Calculated properties

compound, method, remark, result
amorphous Si71Ca29 oxynitride with 66% N, r²SCAN+rVV10, a learned potential made the glass, "vibrational specific heat (harmonic, T = 100 K) 0.227 J/g·K; vibrational specific heat (harmonic, T = 150 K) 0.376 J/g·K; vibrational specific heat (harmonic, T = 200 K) 0.504 J/g·K; vibrational specific heat (harmonic, T = 250 K) 0.611 J/g·K; vibrational specific heat (harmonic, T = 300 K) 0.699 J/g·K; vibrational specific heat (harmonic, T = 400 K) 0.828 J/g·K"
amorphous Ge26Se57S17 (at.%), r²SCAN+rVV10, a learned potential made the glass, "vibrational specific heat (harmonic, T = 500 K) 0.350 J/g·K; vibrational specific heat (harmonic, T = 600 K) 0.353 J/g·K"
amorphous In51Ga32Al17 oxide, r²SCAN+rVV10, a learned potential made the glass, "vibrational specific heat (harmonic, T = 500 K) 0.508 J/g·K; vibrational specific heat (harmonic, T = 600 K) 0.525 J/g·K"
amorphous Sb55Ge8S37, r²SCAN+rVV10, a learned potential made the glass, "vibrational specific heat (harmonic, T = 500 K) 0.288 J/g·K; vibrational specific heat (harmonic, T = 600 K) 0.290 J/g·K"
amorphous (Al2O3)0.905(HfO2)0.095, r²SCAN+rVV10, a learned potential made the glass, "vibrational specific heat (harmonic, T = 500 K) 0.891 J/g·K; vibrational specific heat (harmonic, T = 600 K) 0.938 J/g·K"
"amorphous HfO2–ZrO2–TiO2 (56 mol% HfO2, 39 mol% ZrO2, 5 mol% TiO2)", r²SCAN+rVV10, a learned potential made the glass, "vibrational specific heat (harmonic, T = 500 K) 0.393 J/g·K; vibrational specific heat (harmonic, T = 600 K) 0.406 J/g·K"
amorphous In71Zn29 oxide, r²SCAN+rVV10, a learned potential made the glass, "vibrational specific heat (harmonic, T = 100 K) 0.179 J/g·K; vibrational specific heat (harmonic, T = 150 K) 0.257 J/g·K; vibrational specific heat (harmonic, T = 200 K) 0.316 J/g·K; vibrational specific heat (harmonic, T = 250 K) 0.357 J/g·K; vibrational specific heat (harmonic, T = 300 K) 0.386 J/g·K; vibrational specific heat (harmonic, T = 400 K) 0.421 J/g·K"
amorphous Si59Al30Zr11 oxynitride with 34% N, r²SCAN+rVV10, a learned potential made the glass, "vibrational specific heat (harmonic, T = 500 K) 0.877 J/g·K; vibrational specific heat (harmonic, T = 600 K) 0.932 J/g·K"
amorphous (HfO2)0.737(Ta2O5)0.117(SiO2)0.145, r²SCAN+rVV10, a learned potential made the glass, "vibrational specific heat (harmonic, T = 500 K) 0.351 J/g·K; vibrational specific heat (harmonic, T = 600 K) 0.364 J/g·K"
amorphous In64Sn18Zn13Si5 oxide, r²SCAN+rVV10, a learned potential made the glass, "vibrational specific heat (harmonic, T = 500 K) 0.443 J/g·K; vibrational specific heat (harmonic, T = 600 K) 0.457 J/g·K"
amorphous Ge19Si22As29Se30 (at.%), r²SCAN+rVV10, a learned potential made the glass, "vibrational specific heat (harmonic, T = 100 K) 0.225 J/g·K; vibrational specific heat (harmonic, T = 150 K) 0.283 J/g·K; vibrational specific heat (harmonic, T = 200 K) 0.317 J/g·K; vibrational specific heat (harmonic, T = 250 K) 0.336 J/g·K; vibrational specific heat (harmonic, T = 300 K) 0.348 J/g·K; vibrational specific heat (harmonic, T = 400 K) 0.362 J/g·K"
amorphous (SiO2)0.6(ZnO)0.4, r²SCAN+rVV10, a learned potential made the glass, "vibrational specific heat (harmonic, T = 500 K) 0.777 J/g·K; vibrational specific heat (harmonic, T = 600 K) 0.819 J/g·K"
amorphous Si81N19 (mass density 2.289 g cm⁻³), r²SCAN+rVV10, a learned potential made the glass, "vibrational specific heat (harmonic, T = 100 K) 0.273 J/g·K; vibrational specific heat (harmonic, T = 150 K) 0.445 J/g·K; vibrational specific heat (harmonic, T = 200 K) 0.574 J/g·K; vibrational specific heat (harmonic, T = 250 K) 0.667 J/g·K; vibrational specific heat (harmonic, T = 300 K) 0.734 J/g·K; vibrational specific heat (harmonic, T = 400 K) 0.820 J/g·K"
amorphous Ge32Te30S38 (at.%), r²SCAN+rVV10, a learned potential made the glass, "vibrational specific heat (harmonic, T = 100 K) 0.211 J/g·K; vibrational specific heat (harmonic, T = 150 K) 0.259 J/g·K; vibrational specific heat (harmonic, T = 200 K) 0.286 J/g·K; vibrational specific heat (harmonic, T = 250 K) 0.302 J/g·K; vibrational specific heat (harmonic, T = 300 K) 0.312 J/g·K; vibrational specific heat (harmonic, T = 400 K) 0.323 J/g·K"
amorphous B37H32N31 (mass density 2.618 g cm⁻³), r²SCAN+rVV10, a learned potential made the glass; the glass is under strong stress, "vibrational specific heat (harmonic, T = 100 K) 0.117 J/g·K; vibrational specific heat (harmonic, T = 150 K) 0.283 J/g·K; vibrational specific heat (harmonic, T = 200 K) 0.483 J/g·K; vibrational specific heat (harmonic, T = 250 K) 0.696 J/g·K; vibrational specific heat (harmonic, T = 300 K) 0.907 J/g·K; vibrational specific heat (harmonic, T = 400 K) 1.28 J/g·K"
amorphous (SnO2)0.45(ZnO)0.23(GeO2)0.21(SiO2)0.11, r²SCAN+rVV10, a learned potential made the glass, "vibrational specific heat (harmonic, T = 100 K) 0.188 J/g·K; vibrational specific heat (harmonic, T = 150 K) 0.276 J/g·K; vibrational specific heat (harmonic, T = 200 K) 0.345 J/g·K; vibrational specific heat (harmonic, T = 250 K) 0.398 J/g·K; vibrational specific heat (harmonic, T = 300 K) 0.438 J/g·K; vibrational specific heat (harmonic, T = 400 K) 0.493 J/g·K"
amorphous (HfO2)0.687(La2O3)0.227(SiO2)0.086, r²SCAN+rVV10, a learned potential made the glass, "vibrational specific heat (harmonic, T = 500 K) 0.347 J/g·K; vibrational specific heat (harmonic, T = 600 K) 0.358 J/g·K"
amorphous Co62Y8Si6P24 (at.%), r2SCAN meta-GGA, a learned potential made the glass, "vibrational specific heat (harmonic, T = 500 K) 0.451 J/g·K; vibrational specific heat (harmonic, T = 600 K) 0.458 J/g·K"
amorphous Si55K30P15 oxide, r²SCAN+rVV10, a learned potential made the glass, "vibrational specific heat (harmonic, T = 500 K) 0.916 J/g·K; vibrational specific heat (harmonic, T = 600 K) 0.968 J/g·K"
amorphous Fe62B19Co19, r2SCAN meta-GGA, a learned potential made the glass, "vibrational specific heat (harmonic, T = 500 K) 0.492 J/g·K; vibrational specific heat (harmonic, T = 600 K) 0.500 J/g·K"
amorphous (TiO2)0.925(La2O3)0.075, r²SCAN+rVV10, a learned potential made the glass, "vibrational specific heat (harmonic, T = 100 K) 0.221 J/g·K; vibrational specific heat (harmonic, T = 150 K) 0.352 J/g·K; vibrational specific heat (harmonic, T = 200 K) 0.456 J/g·K; vibrational specific heat (harmonic, T = 250 K) 0.534 J/g·K; vibrational specific heat (harmonic, T = 300 K) 0.592 J/g·K; vibrational specific heat (harmonic, T = 400 K) 0.666 J/g·K"
amorphous Fe72Zr12B16 (at.%), r2SCAN meta-GGA, a learned potential made the glass, "vibrational specific heat (harmonic, T = 500 K) 0.448 J/g·K; vibrational specific heat (harmonic, T = 600 K) 0.455 J/g·K"
"amorphous SiO2–GeO2 (64 mol% SiO2, 36 mol% GeO2)", r²SCAN+rVV10, a learned potential made the glass, "vibrational specific heat (harmonic, T = 100 K) 0.240 J/g·K; vibrational specific heat (harmonic, T = 150 K) 0.363 J/g·K; vibrational specific heat (harmonic, T = 200 K) 0.464 J/g·K; vibrational specific heat (harmonic, T = 250 K) 0.548 J/g·K; vibrational specific heat (harmonic, T = 300 K) 0.617 J/g·K; vibrational specific heat (harmonic, T = 400 K) 0.722 J/g·K"
amorphous Fe74P21Ga5, r2SCAN meta-GGA, a learned potential made the glass, "vibrational specific heat (harmonic, T = 500 K) 0.468 J/g·K; vibrational specific heat (harmonic, T = 600 K) 0.474 J/g·K"